formula, symmetry, theory, result
BaSrTi2O6, P4mm, PW91, unit cell volume 126.8 Å³; number of atoms in the cell 10
LiAgF4, C2/m, HSE06, unit cell volume 152.0 Å³; number of formula units Z 2
L21 TiCo2Mn, -, optB88-vdW, unit cell volume (Z = 4) 197.9 Å³; volume per atom 12.37 Å³
orthorhombic Mn2FeGe3, "Cmmm, no. 65", r²SCAN, unit cell volume 178.3 Å³; number of atoms in the cell 12
rhombohedral Zn5SSe2Te2, "R3m, no. 160", SevenNet-l3i5 (machine-learned potential), unit cell volume (hexagonal axes) 759.9 Å³; number of atoms in the cell 30
zinc-blende ZnS, F-43m, PET-OMat-S (machine-learned potential), unit cell volume 161.6 Å³; number of formula units Z 4
cubic Li2Te (lithium telluride), "F-43m, no. 216", HSE06, unit cell volume 249.5 Å³; number of atoms in the cell 12
half-Heusler LiMgBi, F-43m, PBEsol, unit cell volume 307.1 Å³; number of atoms in the cell 12
rhombohedral KBe2(BO3)F2 (KBBF), "R32, no. 155", PBEsol, "unit cell volume (hexagonal axes, 27 atoms) 320.5 Å³; volume per atom 11.87 Å³"
triclinic Ba4BiSb3O10, "P1, no. 1", PBEsol, unit cell volume 319.7 Å³; number of atoms in the cell 18; volume per atom 17.76 Å³
monoclinic MgCd2FeSn2O8, "C2, no. 5", r²SCAN+U, unit cell volume (56 atoms) 719.0 Å³
rhombohedral In2Al5P5Sb2, "R3m, no. 160", MACE-MPA-0 (machine-learned potential), unit cell volume (hexagonal axes) 1038 Å³; number of formula units Z 3
baddeleyite-type TiO2, P21/c, MACE-MPA-0+D3(BJ) (machine-learned potential), unit cell volume (12 atoms) 116.1 Å³
trigonal LiAcPt2Sn2, "P-3m1, no. 164", r²SCAN, unit cell volume (Z = 1) 134.9 Å³
MgBeSe2, P3m1, LDA, unit cell volume 82.71 Å³; number of atoms in the cell 4
orthorhombic Rb2GaSb2, "Pnma, no. 62", r²SCAN+rVV10, unit cell volume 1524 Å³; number of formula units Z 8; volume per atom 38.09 Å³
hexagonal Sn4SiC3, "P-6m2, no. 187", rev-vdW-DF2, unit cell volume (Z = 1) 163.3 Å³
Ge2SbAuTe5, P3m1, rev-vdW-DF2, unit cell volume 248.0 Å³; number of atoms in the cell 9
monoclinic Ti2MoWS8, "Pm, no. 6", rev-vdW-DF2, unit cell volume 218.6 Å³; number of formula units Z 1
cubic Re3Ga, "Pm-3n, no. 223", PBE, unit cell volume (Z = 2) 119.3 Å³
CaPd4O8, R-3m, r²SCAN, unit cell volume (hexagonal axes) 551.2 Å³; number of formula units Z 3; volume per atom 14.13 Å³
hexagonal BaZnOSe, "P63mc, no. 186", r²SCAN, unit cell volume 184.2 Å³; number of formula units Z 2
ZrOs, Pm-3m, PET-MAD-S 1.6 (machine-learned potential), unit cell volume (2 atoms) 35.04 Å³; volume per atom 17.52 Å³
C15 TaCo2, -, r²SCAN, unit cell volume (Z = 8) 308.1 Å³